DFT results

Formula & Symmetry & Method & Result \\
\hline
orthorhombic Co$_3$As & Cmcm & r²SCAN + spin-orbit coupling & magnetocrystalline anisotropy constant 2.35 MJ/m³; magnetic anisotropy ΔE 0.24 meV per magnetic atom; μ₀H_K 5.2 T; magnetic hardness parameter κ 1.52; upper limit of the energy product 254 kJ/m³; μ₀M_spin 1.13 T \\
tetragonal V$_2$MoIr & P4/mmm & r²SCAN + spin-orbit coupling & magnetocrystalline anisotropy constant -0.47 MJ/m³; magnetic anisotropy ΔE -0.054 meV per magnetic atom; μ₀M_spin 0.18 T \\
tetragonal Pt$_2$NiAl & P4/mmm & r²SCAN + spin-orbit coupling & magnetocrystalline anisotropy constant -5.53 MJ/m³; magnetic anisotropy ΔE -1.9 meV per magnetic atom; μ₀M_spin 0.18 T \\
tetragonal Zr$_4$CoZn & P4/mcc & r²SCAN + spin-orbit coupling & magnetocrystalline anisotropy constant -0.30 MJ/m³; magnetic anisotropy ΔE -0.22 meV per magnetic atom; μ₀M_spin 0.05 T \\
orthorhombic MoMnB2 & Amm2 & r²SCAN + spin-orbit coupling & magnetocrystalline anisotropy constant 0.72 MJ/m³ \\
trigonal Zr$_3$Fe$_8$Al & P3m1 & r²SCAN + spin-orbit coupling & magnetocrystalline anisotropy constant 0.058 MJ/m³; magnetic anisotropy ΔE 0.0078 meV per magnetic atom; μ₀M_spin 1.01 T \\
tetragonal V$_4$Cr$_3$Pt & P4/mmm & r²SCAN + spin-orbit coupling & magnetocrystalline anisotropy constant -0.76 MJ/m³; magnetic anisotropy ΔE -0.072 meV per magnetic atom \\
rhombohedral CuMnS$_2$ & R3m & r²SCAN + spin-orbit coupling & magnetocrystalline anisotropy constant 0.12 MJ/m³ \\
triclinic TlV$_2$(P$_2$O$_7$)$_2$ & P-1 & r²SCAN + spin-orbit coupling & magnetocrystalline anisotropy constant 0.036 MJ/m³; magnetic anisotropy ΔE 0.030 meV per magnetic atom; μ₀M_spin 0.13 T \\
monoclinic Mn$_2$HfSe$_6$ & C2/m & r²SCAN + spin-orbit coupling & magnetocrystalline anisotropy constant 0.098 MJ/m³; magnetic anisotropy ΔE 0.062 meV per magnetic atom \\
monoclinic Zr$_2$CrSi$_2$ & C2/m & r²SCAN + spin-orbit coupling & magnetocrystalline anisotropy constant 0.19 MJ/m³; magnetic anisotropy ΔE 0.10 meV per magnetic atom \\
hexagonal Cs$_2$NaFeF$_6$ & R-3m & r²SCAN + spin-orbit coupling & magnetocrystalline anisotropy constant -0.045 MJ/m³; magnetic anisotropy ΔE -0.049 meV per magnetic atom \\
MnPd4Sn & C2/m & r²SCAN + spin-orbit coupling & magnetocrystalline anisotropy constant 0.073 MJ/m³; magnetic anisotropy ΔE 0.043 meV per magnetic atom \\
rhombohedral SrBiMnFeO$_6$ & R3 & r²SCAN + spin-orbit coupling & magnetocrystalline anisotropy constant -0.061 MJ/m³; magnetic anisotropy ΔE -0.022 meV per magnetic atom; μ₀M_spin 0.80 T \\